r²SCAN gives La2B8O15 [P2/c, #13] an rms displacement of La along the a axis at 298 K of 0.063 Å, a r.m.s. amplitude of vibration of lanthanum parallel to the b axis at 298 K of 0.071 Å, a r.m.s. amplitude of thermal vibration of La along the c-axis at T = 298 K of 0.070 Å, an rms displacement of B along the a axis at 298 K of 0.059 Å, a r.m.s. amplitude of vibration of boron parallel to the b axis at 298 K of 0.057 Å and a r.m.s. amplitude of thermal vibration of B along the c-axis at T = 298 K of 0.061 Å. r²SCAN predicts that TlSe-type KInS2 [I4/mcm] (at 300 K) has a median MFP of heat-carrying phonons of 21 nm, a median group velocity of heat-carrying phonons of 2.5 km/s and a median phonon scattering time for heat-carrying modes of 7.6 ps. r²SCAN0 gives BaSm2CuO5 [Pnma, #62] (remark: in its own antiferromagnetic order; 4f moments left out) a net spin moment of 0.00 μB/atom. HSE gives Tl2PbFeBr6 [P-1, #2] a calculated band-gap energy of 3.44 eV. WC gives NaBaCdSb [P42/mmc, #131] (remark: doubtful: it includes the strain energy of another functional's geometry) a total energy with respect to the F-43m-ordered phase of 99.89 meV atom⁻¹. r²SCAN predicts that Hf2TiVO8 [Pmmm, #47] has a net spin moment of 0.08 μB/atom. r²SCAN predicts that ZrSi2 on a H-terminated diamond(001) substrate has an areal energy density of the interface of 1.90 J m-2. r²SCAN+rVV10 with HSE06 band edges predicts that nickel substituting for strontium in Sr4SbAsO [I4mm, #107] (Wyckoff position 4b at (0, 0.5, 0.16), most favourable chemical potential limit for the defect) has a defect formation enthalpy with the Fermi energy at midgap of 2.14 eV. r²SCAN predicts that CaPdPb [P-62m, #189] has a bulk elastic modulus of 65 GPa. r²SCAN predicts that Fe3Rh4In [P4/mmm] has a C_abs/V of a small sphere in water (400–700 nm) of 10 μm²/μm³ and a C_abs/V of a small sphere in water (700–1350 nm) of 4.1 μm²/μm³. HSE06 + spin-orbit coupling predicts that the Mg0.1875Zn0.8125O–ZnO heterointerface on Cd0.0625Zn0.9375O(0001) (remark: this method failed a lab check: barrier for holes) has a valence-band edge of the first layer above that of the second layer of -0.124 eV. r²SCAN gives HfTaVN [P4/nmm, #129] a modulus of elasticity in shear of 65 GPa and a Young's modulus E of 179 GPa. GGA-PBEsol predicts that Cs3Cl2Br [P-6m2, #187] (uniaxially strained by -0.8% along [0001]) has a static dielectric constant of 5.8. GGA-PBEsol predicts that Ge4SSeTe2 [R3m, #160] has a GH of 28.43 GPa, a Hill Young's modulus EH of 70.99 GPa, an elastic modulus C11 of 111.5 GPa, an elastic modulus C12 of 25.92 GPa and an elastic modulus C13 of 28.31 GPa. r²SCAN predicts that Nb3SiN [Cmcm] has a colour parameter L* of 79, an a* coordinate in CIELAB color space of -2, a colour coordinate b* of -1 and a CIELAB chroma C* of 2. r²SCAN+rVV10 predicts that Bi2CuS4 [Pnma] has a mean atomic volume of 24.9 Å^3/atom.